MEAM (force field) predicts that bcc Fe has a unit-cell volume (2 atoms) of 23.48 Å³.
r²SCAN+D4 gives Bi2Ge3Se6 (space group C2/m, No. 12) a unit-cell volume (44 atoms) of 1167 Å³.
r²SCAN predicts that ZrRhSi (space group P21/m, No. 11) has a unit-cell volume (18 atoms) of 287.5 Å³ and a volume per atom of 15.97 Å³.
PET-OMat-S (machine-learned potential) predicts that IrNiGe2 (space group P21/m, No. 11) has a unit-cell volume of 120.3 Å³ and a number of formula units Z of 2.
GFN1-xTB (tight binding) gives hcp Ag a unit-cell volume of 37.85 Å³ and a number of atoms in the cell of 2.
Stillinger-Weber (force field) gives Cd3HgS2Se2 (space group P3m1, No. 156) a unit-cell volume of 210.7 Å³, a number of formula units Z of 1 and a volume per atom of 26.34 Å³.
PBE+D3(BJ) predicts that TiPtS2Se2 (space group P2/m, No. 10) has a unit-cell volume of 118.5 Å³ and a number of formula units Z of 1.
r²SCAN gives CaZrIrO6 (space group P-31c, No. 163) a unit-cell volume (Z = 2) of 241.6 Å³.
MACE-MPA-0 (machine-learned potential) predicts that ScGaO3 (space group P63/mmc, No. 194) has a unit-cell volume of 119.7 Å³ and a number of atoms in the cell of 10.
r²SCAN gives ZrPd4AuZn2 (space group R-3m) a unit-cell volume (hexagonal axes, 24 atoms) of 378.5 Å³ and a volume per atom of 15.77 Å³.
HSE06 predicts that W6CoPtNi4 (space group Amm2, No. 38) has a unit-cell volume (24 atoms) of 320.1 Å³.
GGA-PBE predicts that Sn2GeSiO8 (space group I-4) has a unit-cell volume (24 atoms) of 250.3 Å³ and a volume per atom of 10.43 Å³.
GGA-PBEsol gives Sr2Lu2O5 (space group P4/mmm, No. 123) a unit-cell volume of 141.7 Å³, a number of formula units Z of 1 and a volume per atom of 15.75 Å³.
r²SCAN predicts that Ba2CrSbSO5 (space group I4mm, No. 107) has a unit-cell volume of 295.8 Å³ and a number of atoms in the cell of 20.
GGA-PBEsol gives SrAg2Te2 (space group P-3m1, No. 164) a unit-cell volume of 140.2 Å³ and a number of formula units Z of 1.
GGA-PBE predicts that BaCu2S2 (space group I4/mmm) has a unit-cell volume (10 atoms) of 193.5 Å³.